DFT results

* SmRh2 (space group Fd-3m): revTPSS unit cell volume (24 atoms) 423.8 Å³
* Mg4Te3S (space group P-43m): r²SCAN+rVV10 unit cell volume 242.4 Å³, number of atoms in the cell 8
* CuAlTe2 (space group I-42d): r²SCAN unit cell volume (Z = 4) 437.8 Å³
* cubic spinel CoFe2O4: rigid-ion Morse (force field) unit cell volume 577.2 Å³, number of atoms in the cell 56